TlLuGeS3 (P21/m) was studied in r2SCAN+rVV10, where its energy of formation equals -1.20 eV per atom.